formula  symmetry  functional  remark  result
In3RbSe2  P6/mmm, hexagonal  GGA-PBEsol  doubtful  unit cell volume (6 atoms) 168.5 Å³
AuC2STi4  P-6m2, hexagonal  GGA-PBEsol  -  unit cell volume (8 atoms) 102.6 Å³
NbRu2Al3  P4/mmm  LDA  -  unit cell volume 84.30 Å³; number of formula units Z 1
HfSi2Zr  Pmmn, orthorhombic  GGA-PBEsol  -  unit cell volume 139.5 Å³; number of formula units Z 2
In3O4  R-3m  r2SCAN+rVV10  -  unit cell volume (hexagonal axes, Z = 6) 586.7 Å³
BLuPt2  P6_222, hexagonal  r2SCAN+rVV10  -  unit cell volume 187.2 Å³; number of formula units Z 3
cesium thiocyanate  Pnma, orthorhombic  vdW-DF3-opt2  -  unit cell volume (16 atoms) 404.3 Å³; volume per atom 25.27 Å³
Al2AsP  P3m1, trigonal  r²SCAN  -  unit cell volume 260.3 Å³; number of atoms in the cell 12; volume per atom 21.69 Å³